Task: estimate the r2SCAN+U result for Bi₂ZnCoO₆ (space group R3).
Answer: distance to the convex hull 114 meV atom⁻¹, calculated density 8.92 g/cc and formation energy with SOC -1.176 eV per atom

Q: What does r2SCAN meta-GGA give for La₂Co₂Si₂C (space group C2/m)?
A: The C46 is 14.1 GPa.

Q: What does r2SCAN+rVV10 give for C₇H₈N₂O₄S (space group P1̄)?
A: The me* along [11̄0] is 8.5 m₀ and the electron effective mass along a direction 11° from [110] is 14 m₀.

Task: estimate the r2SCAN meta-GGA result for Y5ScCu6 (space group Immm).
Answer: Fermi-level DOS projected onto Y 4d orbitals (per eV per Y atom) 0.71, Fermi-level DOS projected onto Sc 3d orbitals (per eV per Sc atom) 0.73 and Fermi-level DOS projected onto Cu 3d orbitals (per eV per Cu atom) 0.087

Q: What does DD-RSH-CAM give for F on the S site (FS) in Ag₂CdSnSe₂S₂ (space group Fmm2)?
A: The (+/-) thermodynamic transition level above the valence band edge is 1.09 eV and the (+/-) thermodynamic transition level below the conduction band edge is 0.12 eV.

Q: What does rev-vdW-DF2 give for a Sc₅MoN₆(010) slab (space group C2/m) (4.7 Å thick)?
A: The E_vac − EF is 2.86 eV.

Q: What does r2SCAN meta-GGA give for SrBON (space group P2₁/c)?
A: The electron DOS effective mass is 0.66 m₀, the effective conduction band density of states (300 K) is 1.3e+19 per cm³, the ΔE to next CB is 0.51 eV, the effective mass of a hole (m*h) is 8.1 m₀, the DOS effective mass m*_DOS (holes) is 9.0 m₀ and the effective density of states in the valence band at 300 K is 6.7e+20 per cm³.

Task: estimate the PET-OMat-S (machine-learned potential) result for VCo3Al2 (space group P4/mmm) (+2.4% uniaxial strain along [001], other dimensions held).
Answer: frequency of the lowest Γ-point optical mode (negative values denote imaginary frequencies) 142.4 cm⁻¹

Q: What does r2SCAN+rVV10 give for the CaTiO₃ (001) (orthorhombic perovskite structure)–Na (110) interface (remark: this method failed a lab check: a work of adhesion's change between two substrates)?
A: The separation work is 0.70 J m-2, the effective work of adhesion min(W_sep, 2γ_metal) is 0.53 J m-2 and the equilibrium contact angle is 0 °.

Q: What does optPBE-vdW give for GeSe₂ (germanium diselenide) (space group P6₃mc)?
A: The DOS near EF (about ±0.2 eV) is 0.364 states/eV per atom.

Q: What does r2SCAN meta-GGA give for Y₃Mg₃PdCuAu (space group P6̄)?
A: The reflectance at 450 nm is 51 %, the reflectance at 550 nm is 64 %, the reflectance at 633 nm is 65 % and the reflectance at 650 nm is 65 %.

Task: estimate the HSE06 hybrid DFT result for the (010) surface of GaAl2N3 (space group Cc) (4.7 Å film).
Answer: surface energy 2.30 J m-2

Task: estimate the PET-OMat-S (machine-learned potential) result for Ag₂CdSnSe₂Te₂ (space group C2).
Answer: Hill-averaged shear modulus GH 13.02 GPa, modulus of elasticity (Hill average) 35.14 GPa, Poisson's ratio (Voigt–Reuss–Hill average) 0.350, aggregate compressional wave velocity VP 3.169 km s⁻¹, aggregate shear-wave velocity VS 1.523 km s⁻¹ and elastic-constant Debye temperature TD 160.9 K

Task: estimate the r2SCAN+rVV10 result for Bi₃Te₂S₂ (space group C2/m).
Answer: hyperbolic bandwidth 0.00 eV, chroma C* 4, CIE L* 76, color coordinate a* 0.00, CIELAB b* -4 and smallest eigenvalue of the plasma frequency tensor 1.93 eV

Task: estimate the r2SCAN meta-GGA result for LiZn(CO₃)(OH) (space group Pmn2₁).
Answer: phonon cut-off frequency ν_max 3512 cm⁻¹, maximum longitudinal phonon frequency at the Gamma point 3512 cm⁻¹, DOS-weighted average phonon frequency ωav 662 cm⁻¹, Debye temperature ΘD based on the mean phonon frequency ⟨ω⟩ 1271 K, maximum phonon gap 1877 cm⁻¹ and zero-point energy (ZPE) 123.2 meV atom⁻¹

Task: estimate the r2SCAN+U result for K₄CaNp₃O₁₂ (space group Im3̄m).
Answer: calculated band gap with SOC 1.64 eV

Q: What does r2SCAN+rVV10 give for Na₂GeBr₄ (space group Pbam)?
A: The average atomic basin volume of sodium from Bader analysis is 10.0 Å3, the average atomic basin volume of germanium from Bader analysis is 17.6 Å3 and the average atomic basin volume of bromine from Bader analysis is 38.3 Å3.

Task: estimate the DFT (PBEsol) result for SrRu₂SiP (space group I4mm).
Answer: bulk modulus B 95 GPa

Task: estimate the HSE06 hybrid DFT result for NaYb₂OsO₆ (space group Pmn2₁).
Answer: calculated Eg 2.41 eV

Task: estimate the r2SCAN with HSE06 band edges result for interstitial Hf (Hfᵢ) in Hf₃O₃N₂ (space group Cm).
Answer: (4+/3+) thermodynamic transition level above the valence band edge 2.59 eV, (4+/3+) thermodynamic transition level below the conduction band edge 1.84 eV, (3+/2+) thermodynamic transition level above the valence band edge 2.94 eV and (3+/2+) thermodynamic transition level below the conduction band edge 1.49 eV

Task: estimate the r2SCAN meta-GGA result for La₂WN₄ (space group Fddd).
Answer: rms displacement of La along the a axis at 298 K 0.083 Å, root mean square displacement (RMSD) of La along the crystallographic b axis at 298 K 0.085 Å, √⟨u_c²⟩ of La at 298 K 0.078 Å, rms displacement of W along the a axis at 298 K 0.067 Å, root mean square displacement (RMSD) of W along the crystallographic b axis at 298 K 0.075 Å and √⟨u_c²⟩ of W at 298 K 0.068 Å

Task: estimate the r2SCAN meta-GGA result for the (001) surface of LiCaO (space group P42/mmc) (remark: perhaps lowered by a distortion).
Answer: surface energy 0.36 J m-2

Q: What does r2SCAN with HSE06 band edges give for Mg on Y's site in Y4N2S3 (space group Pnnm) (site 4g at 0.21 0.44 0, in the growth that favours it most) (remark: further charges may be stable)?
A: The defect formation energy with EF halfway between the VBM and CBM is 1.91 eV.

Task: estimate the r2SCAN+rVV10 result for Tl₂SeS₄ (space group C2/m).
Answer: size of the S NMR quadrupolar coupling CQ 34.0 MHz and frequency of the uppermost S NQR line 18.8 MHz